- monoclinic N3PSr4 in No. 8: r2SCAN+SOC unit-cell volume 397.7 Å³, number of atoms in the cell 16
- V5Sn in Cmmm: DFT (PBEsol) unit cell volume 169.6 Å³, number of atoms in the cell 12, volume per atom 14.14 Å³
- monoclinic Ge5Si3 in No. 8: PET-OMat-S (machine-learned potential) unit cell volume 358.2 Å³, number of atoms in the cell 16
- monoclinic GeN8SiSn2Zn4 in No. 6: r2SCAN meta-GGA volume of the conventional unit cell 193.0 Å³, number of atoms in the cell 16
- tetragonal Be3P2 in No. 137: r2SCAN+rVV10 volume of the conventional unit cell 526.0 Å³, number of atoms in the cell 40
- YCo2NiB in P4/mmm: PET-OMat-S (machine-learned potential) volume of the unit cell 62.27 Å³, number of formula units Z 1
- monoclinic CsSbSe2 in No. 15: r2SCAN+rVV10 unit cell volume 634.7 Å³, number of formula units Z 4
- cubic AgCuInY in No. 216: vdW-DF3-opt1 cell volume V 305.7 Å³, number of atoms in the cell 16, volume per atom 19.10 Å³
- orthorhombic Co2Hf3Ni2Si5 in No. 25: BEEF-vdW unit cell volume (Z = 1) 186.6 Å³
- orthorhombic Cu3Mg2O5 in No. 44: MACE-MPA-0 (machine-learned potential) unit cell volume 239.3 Å³, number of atoms in the cell 20, volume per atom 11.96 Å³
- WMoRu2 in P4/mmm: SCAN volume of the unit cell (4 atoms) 57.28 Å³, volume per atom 14.32 Å³
- tetragonal BaCuFS in No. 129: B3LYP unit-cell volume 161.6 Å³, number of atoms in the cell 8
- orthorhombic SSe3TeZn5 in No. 44: DFT (PBEsol) unit cell volume 454.3 Å³, number of formula units Z 2
- monoclinic Fe3Ni2Pt in No. 12: DFT (PBEsol) unit-cell volume 140.2 Å³, number of formula units Z 2
- tetragonal Fe2O9RuSr3 in No. 123: r2SCAN+U cell volume (15 atoms) 179.4 Å³
- orthorhombic CdMgTe3Zn in No. 44: PET-MAD-S 1.6 (machine-learned potential) conventional cell volume (Z = 2) 388.1 Å³
- monoclinic AgAuHgS2 in No. 15: r2SCAN+rVV10 unit cell volume 455.0 Å³, number of formula units Z 4
- orthorhombic LaNO2Ti in No. 24: r2SCAN meta-GGA cell volume (20 atoms) 245.8 Å³
- hexagonal AlC2HfW2 in No. 194: DFT (PBEsol) unit cell volume 152.8 Å³, number of formula units Z 2
- tetragonal BiI2NaSr in No. 129: r2SCAN+rVV10 cell volume (Z = 2) 360.5 Å³
- monoclinic Cl6CrCs2Mg in No. 12: r2SCAN+U+rVV10 cell volume V (Z = 2) 549.8 Å³
- trigonal Au2BiInPd in No. 156: r2SCAN+rVV10 unit cell volume 239.9 Å³, number of formula units Z 2
- monoclinic Br3ClFr2K2 in No. 6: r2SCAN meta-GGA unit cell volume 336.4 Å³, number of atoms in the cell 8
- hexagonal Laves phase Al2Zr: revPBE+D3 cell volume V (12 atoms) 202.2 Å³
- cubic AlGeH2Ti6 in No. 225: r2SCAN meta-GGA unit cell volume 528.8 Å³, number of atoms in the cell 40, volume per atom 13.22 Å³
- tetragonal NbRb3Se4 in No. 121: DFT (PBE) cell volume 750.0 Å³, number of formula units Z 2
- ScTiSnN in P-3m1: r2SCAN meta-GGA conventional cell volume (Z = 2) 125.2 Å³, volume per atom 15.66 Å³
- Ga3AlP4 in R3m: GFN1-xTB (tight binding) volume of the unit cell (hexagonal axes, 24 atoms) 532.9 Å³
- trigonal O7Rb2Tl2V2 in No. 164: r2SCAN meta-GGA unit cell volume (13 atoms) 243.5 Å³
- tetragonal AuRb2Sn in No. 115: r2SCAN meta-GGA volume of the conventional unit cell 646.7 Å³, number of formula units Z 4, volume per atom 40.42 Å³
- rhombohedral CdCs2O6SSe in No. 160: DFT (PBEsol) volume of the conventional unit cell (hexagonal axes) 591.7 Å³, number of atoms in the cell 33
- rhombohedral As2C3Zr5 in No. 166: r2SCAN meta-GGA cell volume V (hexagonal axes) 473.4 Å³, number of formula units Z 3